{"compound": "Zn₈Ag₃Sr₃", "space_group": "Immm, no. 71", "method": "r2SCAN", "real part of the dielectric function at 633 nm": -15, "imaginary part of the dielectric function at 633 nm": 14}
{"compound": "SrAuIn", "space_group": "Pnma", "method": "r2SCAN", "real part of the dielectric function at 633 nm": -1.1, "imaginary part of the dielectric function at 633 nm": 17}
{"compound": "Zr4PtGa3", "space_group": "Pmm2", "method": "r2SCAN", "real part of the dielectric function at 633 nm": -1.2, "imaginary part of the dielectric function at 633 nm": 17}
{"compound": "CuPtNi₂", "space_group": "I4/mmm, no. 139", "method": "r2SCAN", "real part of the dielectric function at 633 nm": -14, "imaginary part of the dielectric function at 633 nm": 21}
{"compound": "GaZn₁₅", "space_group": "P6̄m2, no. 187", "method": "r2SCAN", "real part of the dielectric function at 633 nm": -19, "imaginary part of the dielectric function at 633 nm": 59}
{"compound": "BiIn₃Mg₄", "space_group": "Pmma, no. 51", "method": "r2SCAN", "real part of the dielectric function at 633 nm": -23, "imaginary part of the dielectric function at 633 nm": 20}
{"compound": "BiIn₆Mg", "space_group": "C2/m, no. 12", "method": "r2SCAN", "real part of the dielectric function at 633 nm": -25, "imaginary part of the dielectric function at 633 nm": 25}
{"compound": "Ca2Ag2Zn", "space_group": "P4/mbm", "method": "r2SCAN", "real part of the dielectric function at 633 nm": -14, "imaginary part of the dielectric function at 633 nm": 7.5}
{"compound": "AlZnIrCa", "space_group": "Amm2, no. 38", "method": "r2SCAN", "real part of the dielectric function at 633 nm": -7.0, "imaginary part of the dielectric function at 633 nm": 18}
{"compound": "CuNiS2", "space_group": "I-42d", "method": "r2SCAN", "real part of the dielectric function at 633 nm": -7.8, "imaginary part of the dielectric function at 633 nm": 4.7}
{"compound": "Ca4PdAu", "space_group": "C2/c", "method": "r2SCAN", "real part of the dielectric function at 633 nm": -9.9, "imaginary part of the dielectric function at 633 nm": 8.2}
{"compound": "CuPd₅Y₂", "space_group": "Pbam, no. 55", "method": "r2SCAN", "real part of the dielectric function at 633 nm": 14, "imaginary part of the dielectric function at 633 nm": 25}